{"compound": "amorphous Ta2O5", "system": "interstitial O (O_i)", "method": "HSE06 hybrid DFT", "remark": "this method missed its lab check; a learned potential made the glass; only 3 of 6 sites gave a value", "standard deviation over sites of the vertical level above valence band (charge 0 to +1) [eV]": 0.25}
{"compound": "farringtonite-type cobalt(II) phosphate", "space_group": "P21/c", "method": "r²SCAN+U", "energy of formation [eV/atom]": -2.04}
{"compound": "Fr2NbBr4Cl2", "space_group": "I4/mmm", "method": "HSE06 hybrid DFT", "sizes of the largest moments within atomic spheres (Nb) [μB]": 0.63}
{"compound": "CsRbLi4Cl6", "space_group": "C2/m", "method": "evGW0@r²SCAN", "calculated band gap [eV]": 8.32}
{"compound": "PuZn3P3", "space_group": "Cmcm", "method": "r2SCAN meta-GGA", "sizes of spin moments (with spin-orbit coupling, Pu) [μB]": 4.56}
{"compound": "Sr2CrSbO6", "space_group": "I4/m", "method": "r²SCAN+U", "highest phonon frequency [cm-1]": 798}
{"compound": "Tl2LiAgThO4", "space_group": "Cm", "method": "PBEsol0+SOC", "calculated smallest direct gap [eV]": 3.028, "shear modulus (Hill average) [GPa]": 16.11, "Young's modulus (Hill average) [GPa]": 42.09, "Poisson's ratio (Hill average)": 0.307, "longitudinal speed of sound in a polycrystal [km/s]": 2.683, "transverse speed of sound in a polycrystal [km/s]": 1.416}
{"compound": "Ti2CCl2/1L PtS2", "method": "r²SCAN+rVV10 with HSE06 band edges", "remark": "this method failed a lab check: a barrier's change between two contacts, against spectra", "electron barrier [eV]": 0.431, "hole barrier [eV]": 2.219}
{"compound": "Cs4LaCe3S8", "space_group": "R-3m", "method": "r²SCAN+rVV10", "mean Bader basin volume (Cs) [Å³]": 37.3, "mean Bader basin volume (La) [Å³]": 21.6, "mean Bader basin volume (Ce) [Å³]": 20.9, "mean Bader basin volume (S) [Å³]": 34.2}
{"compound": "germanium disulfide", "space_group": "P42/nmc", "system": "S antisite on the Ge site (S_Ge)", "method": "HSE06 hybrid DFT", "transition level above valence band (-1/-2) [eV]": 1.64, "transition level below conduction band (-1/-2) [eV]": 0.63}
{"compound": "Bi2(SeO4)(TeO3)2", "space_group": "C2/c", "method": "r2SCAN meta-GGA", "mean phonon frequency (Bi) [cm-1]": 97, "mean phonon frequency (Te) [cm-1]": 183, "mean phonon frequency (Se) [cm-1]": 325, "mean phonon frequency (O) [cm-1]": 408}
{"compound": "La3Pd4Al2", "space_group": "C2/m", "method": "r2SCAN meta-GGA", "elastic constant (C44) [GPa]": 32.6, "elastic constant (C55) [GPa]": 22.6, "elastic constant (C66) [GPa]": 14.2, "elastic constant (C15) [GPa]": -3.4, "elastic constant (C25) [GPa]": -7.3, "elastic constant (C35) [GPa]": 8.9}
{"compound": "monolayer ZrSe2 stacked on monolayer PtSe2", "method": "r²SCAN+rVV10 with HSE06 band edges", "remark": "this method failed a lab check: barrier for holes", "hole barrier from the lower sheet into the upper [eV]": 0.089}
{"compound": "Li2MgH4", "space_group": "Cmmm", "system": "temperature: 300, mass of: Li, mass: 2.0", "method": "Boltzmann equation in r²SCAN+rVV10, with Li's mass set to 2", "mean width of the phonons, as a share of their frequency, at 300 K by the Boltzmann equation in r2SCAN, with one element's mass changed [%]": 8.34}
{"compound": "MgCdGa4S8", "space_group": "P-4", "method": "r²SCANh, of the electrons alone, at long wavelengths", "birefringence": 0.021, "refractive index": 2.215}
{"compound": "LaMg5Ga2", "space_group": "Immm", "method": "r2SCAN meta-GGA", "elastic constant (C44) [GPa]": 19.5, "elastic constant (C55) [GPa]": 51.6, "elastic constant (C66) [GPa]": 40.3}